At the r²SCAN + spin-orbit coupling level, conduction electrons in pyrochlore Pt2In2O7 shows a Seebeck coefficient (1e+18 cm⁻³ doping, 300 K) of -556 μV K⁻¹, a Seebeck coefficient (1e+19 cm⁻³ doping, 300 K) of -370 μV K⁻¹, a Seebeck coefficient (1e+20 cm⁻³ doping, 300 K) of -245 μV K⁻¹ and a Seebeck coefficient (1e+21 cm⁻³ doping, 300 K) of -192 μV K⁻¹.
According to HSE, valence-band holes in HoBi2O4Br in No. 123 has a Seebeck coefficient (1e+18 cm⁻³ doping, 300 K) of 557 μV K⁻¹, a Seebeck coefficient (1e+19 cm⁻³ doping, 300 K) of 360 μV K⁻¹, a Seebeck coefficient (1e+20 cm⁻³ doping, 300 K) of 176 μV K⁻¹ and a Seebeck coefficient (1e+21 cm⁻³ doping, 300 K) of 66 μV K⁻¹.
According to r²SCAN + spin-orbit coupling, conduction electrons in CsCa(CO3)F in No. 189 has a Seebeck coefficient (1e+18 cm⁻³ doping, 300 K) of -420 μV K⁻¹, a Seebeck coefficient (1e+19 cm⁻³ doping, 300 K) of -228 μV K⁻¹ and a Seebeck coefficient (1e+20 cm⁻³ doping, 300 K) of -78 μV K⁻¹.
According to HSE06 + spin-orbit coupling, valence-band holes in marcasite-type ruthenium diarsenide has a Seebeck coefficient (1e+18 cm⁻³ doping, 300 K) of 481 μV K⁻¹, a Seebeck coefficient (1e+19 cm⁻³ doping, 300 K) of 289 μV K⁻¹, a Seebeck coefficient (1e+20 cm⁻³ doping, 300 K) of 137 μV K⁻¹ and a Seebeck coefficient (1e+21 cm⁻³ doping, 300 K) of 67 μV K⁻¹.